wurtzite zinc sulphide [P6$_{3}$mc, #186]
functional: PBE
volume of the unit cell (Z = 2): 81.11 Å³
volume per atom: 20.28 Å³

Pt5PbGe [I4mm]
functional: r²SCAN
volume of the unit cell: 238.8 Å³
number of formula units Z: 2

layered antiperovskite Na$_{4}$OI$_{2}$
functional: MACE-MPA-0 (machine-learned potential)
volume of the unit cell: 360.5 Å³
number of atoms in the cell: 14

NiAgAl$_{4}$ [P4/mmm, #123]
functional: r2SCAN+rVV10
volume of the unit cell: 99.73 Å³
number of formula units Z: 1

YPd$_{2}$SiP [I4mm, #107]
functional: PBEsol
volume of the unit cell: 162.9 Å³
number of atoms in the cell: 10
volume per atom: 16.29 Å³

AgIn2Te3I [Cm]
functional: r2SCAN+rVV10
volume of the unit cell (14 atoms): 505.8 Å³
volume per atom: 36.13 Å³

AgZrNS [Pmmn, #59]
functional: r²SCAN
volume of the unit cell: 134.7 Å³
number of formula units Z: 2

AgCmSe$_{2}$ [P$\bar{4}$2$_{1}$m, #113]
functional: r2SCAN+rVV10
volume of the unit cell: 202.0 Å³
number of atoms in the cell: 8

Cr2Ni [Fd-3m]
functional: PBEsol
volume of the unit cell (Z = 8): 270.8 Å³
volume per atom: 11.28 Å³

Ca$_{2}$Mg(CO$_{3}$)$_{3}$ [P31c, #159]
functional: r²SCAN
volume of the unit cell: 337.2 Å³
number of atoms in the cell: 30

ZnFeO$_{2}$ [P4/mmm, #123]
functional: PBEsol
volume of the unit cell (Z = 1): 39.01 Å³
volume per atom: 9.752 Å³

Cu$_{2}$AsTe [P$\bar{6}$m2, #187]
functional: HISS
volume of the unit cell (4 atoms): 72.39 Å³

Ag$_{2}$IrCu$_{21}$ [P2/m, #10]
functional: PBEsol
volume of the unit cell (Z = 1): 286.2 Å³
volume per atom: 11.93 Å³

AlU$_{3}$O$_{6}$(OH)$_{6}$ [R$\bar{3}$, #148]
functional: r²SCAN
volume of the unit cell (hexagonal axes): 766.3 Å³
number of formula units Z: 3

MoAlGe [P3$_{2}$12, #153]
functional: SCAN
volume of the unit cell (Z = 3): 132.9 Å³

TiMnNi2Pt2Al2 [P-4m2]
functional: r²SCAN
volume of the unit cell: 109.7 Å³
number of atoms in the cell: 8

Ca$_{4}$O$_{3}$ [Pmmm, #47]
functional: r²SCAN
volume of the unit cell: 1333 Å³
number of atoms in the cell: 77
volume per atom: 17.31 Å³

BaAg$_{2}$P$_{2}$ [I4/mmm, #139]
functional: PET-OMat-S (machine-learned potential)
volume of the unit cell (Z = 2): 218.0 Å³

Zn$_{3}$S$_{2}$Te [P3m1, #156]
functional: Stillinger-Weber (force field)
volume of the unit cell: 137.3 Å³
number of formula units Z: 1
volume per atom: 22.88 Å³

silicon-III
functional: PET-OMat-S (machine-learned potential)
volume of the unit cell: 294.7 Å³
number of atoms in the cell: 16
volume per atom: 18.42 Å³

Lu$_{4}$AsTe$_{3}$ [Cmmm, #65]
functional: PBEsol
volume of the unit cell: 408.1 Å³
number of atoms in the cell: 16

In$_{3}$GaSe$_{6}$ [R3, #146]
functional: PBE+D3(BJ)
volume of the unit cell (hexagonal axes): 739.7 Å³
number of formula units Z: 3

CeHf$_{3}$O$_{8}$ [P1, #1]
functional: r²SCAN
volume of the unit cell: 141.6 Å³
number of formula units Z: 1
volume per atom: 11.80 Å³

MnP-type platinum silicide
functional: PET-OMat-S (machine-learned potential)
volume of the unit cell (Z = 4): 122.5 Å³
volume per atom: 15.31 Å³